First-principles data

* Ca3LaZn4 (P4/mmm): r2SCAN avg. Bader vol. (Ca) 15.5 Å³, avg. Bader vol. (La) 26.0 Å³, avg. Bader vol. (Zn) 31.8 Å³